DFT results

FePtNi<sub>6</sub> (P4/mmm) by PET-OMat-S (machine-learned potential) → unit cell volume 92.50 Å³, number of formula units Z 1, volume per atom 11.56 Å³
HgIn<sub>2</sub>Te<sub>4</sub> (I-42m) by r2SCAN+D4 → unit cell volume (14 atoms) 494.8 Å³